{"formula": "LaMnNi₃Pd", "sg": "#194", "xc": "r2SCAN", "unit cell volume (12 atoms) [Å³]": 188.8}
{"formula": "TiAl₈", "sg": "#139", "xc": "r2SCAN", "unit cell volume (Z = 2) [Å³]": 287.1, "volume per atom [Å³]": 15.95}
{"formula": "CuAsS2", "sg": "R-3", "xc": "r2SCAN+rVV10", "unit cell volume (hexagonal axes) [Å³]": 1450, "number of formula units Z": 18}
{"formula": "rock-salt ZnO", "sg": "Fm-3m", "xc": "PBEsol+U", "unit cell volume (8 atoms) [Å³]": 77.21}
{"formula": "YGa₂AlAs₄", "sg": "#121", "xc": "r2SCAN+SOC", "unit cell volume [Å³]": 407.8, "number of atoms in the cell": 16, "volume per atom [Å³]": 25.49}
{"formula": "Li₃(O₂)F", "sg": "#167", "xc": "rev-vdW-DF2", "unit cell volume (hexagonal axes, Z = 6) [Å³]": 302.8, "volume per atom [Å³]": 8.410}
{"formula": "Y₃CCl₃", "sg": "#214", "xc": "r2SCAN", "unit cell volume [Å³]": 1205, "number of atoms in the cell": 56}
{"formula": "Mn₂Pd₂Pt", "sg": "#71", "xc": "r2SCAN", "unit cell volume (Z = 2) [Å³]": 148.3}
{"formula": "barium tetrafluorostannate", "sg": "#38", "xc": "r2SCAN", "unit cell volume (Z = 2) [Å³]": 229.2}
{"formula": "rutile-type ruthenium dioxide", "xc": "OFR2", "unit cell volume [Å³]": 62.15, "number of atoms in the cell": 6}
{"formula": "Y₂Cu₅Bi", "sg": "#123", "xc": "r2SCAN", "unit cell volume (Z = 1) [Å³]": 140.8, "volume per atom [Å³]": 17.60}
{"formula": "PbHgSSe", "sg": "R3m", "xc": "LDA", "unit cell volume (hexagonal axes) [Å³]": 368.1, "number of atoms in the cell": 12}
{"formula": "TiSn₄S₉Se", "sg": "#8", "xc": "PET-OMat-S+D3(BJ) (machine-learned potential)", "unit cell volume (Z = 2) [Å³]": 665.5}
{"formula": "NiCo2CuSn4", "sg": "C2/m", "xc": "SevenNet-l3i5 (machine-learned potential)", "unit cell volume (16 atoms) [Å³]": 283.8}
{"formula": "calcium sulfate", "sg": "#216", "xc": "PBEsol", "unit cell volume (Z = 4) [Å³]": 608.7}
{"formula": "Cu₂HgSiS₄", "sg": "#7", "xc": "vdW-DF-cx", "unit cell volume [Å³]": 310.3, "number of formula units Z": 2, "volume per atom [Å³]": 19.39}
{"formula": "Ta₂AgPdAl₂", "sg": "#12", "xc": "r2SCAN+rVV10", "unit cell volume [Å³]": 188.7, "number of formula units Z": 2}
{"formula": "CsAuS", "sg": "Cmcm", "xc": "r2SCAN", "unit cell volume (12 atoms) [Å³]": 407.7, "volume per atom [Å³]": 33.97}
{"formula": "potassium hexaboride", "sg": "#221", "xc": "r2SCAN", "unit cell volume [Å³]": 74.55, "number of formula units Z": 1, "volume per atom [Å³]": 10.65}
{"formula": "Zr₃Ga", "sg": "#223", "xc": "r2SCAN", "unit cell volume (8 atoms) [Å³]": 166.4}
{"formula": "Ni₂AgAl₅", "sg": "#44", "xc": "EAM (force field)", "remark": "doubtful: it relaxed to a cell whose proportions differ from the given one's by over 8%", "unit cell volume (16 atoms) [Å³]": 247.6}
{"formula": "Ir₂O₂F₃", "sg": "#15", "xc": "PBEsol", "unit cell volume (28 atoms) [Å³]": 314.4, "volume per atom [Å³]": 11.23}
{"formula": "Zr₂TiCu₃", "sg": "#194", "xc": "r2SCAN", "unit cell volume (Z = 2) [Å³]": 191.8}
{"formula": "Sm₃Cr₅GeO₁₄", "sg": "#143", "xc": "PBE+U", "unit cell volume [Å³]": 296.5, "number of formula units Z": 1}
{"formula": "Sc₃RhNi₂", "sg": "#123", "xc": "HSE06", "unit cell volume [Å³]": 95.87, "number of atoms in the cell": 6, "volume per atom [Å³]": 15.98}
{"formula": "AlTiN2", "sg": "R-3m", "xc": "r2SCAN", "unit cell volume (hexagonal axes) [Å³]": 107.0, "number of atoms in the cell": 12}
{"formula": "C40 chromium disilicide", "sg": "#180", "xc": "SevenNet-l3i5 (machine-learned potential)", "unit cell volume [Å³]": 107.0, "number of atoms in the cell": 9, "volume per atom [Å³]": 11.89}
{"formula": "PbCu₁₆Zn₈Si₇Te₃₂", "sg": "#111", "xc": "HSEsol", "unit cell volume (Z = 1) [Å³]": 1696}
{"formula": "Zr₂GeSiO₈", "sg": "#160", "xc": "PBE", "unit cell volume (hexagonal axes) [Å³]": 896.8, "number of formula units Z": 3}
{"formula": "Zr₂Sb", "sg": "#139", "xc": "r2SCAN", "unit cell volume [Å³]": 272.3, "number of formula units Z": 4}
{"formula": "MoFeNiIr", "sg": "#119", "xc": "r2SCAN", "unit cell volume [Å³]": 104.2, "number of atoms in the cell": 8}
{"formula": "B19 MoIr", "sg": "#51", "xc": "r2SCAN", "unit cell volume (Z = 2) [Å³]": 58.92}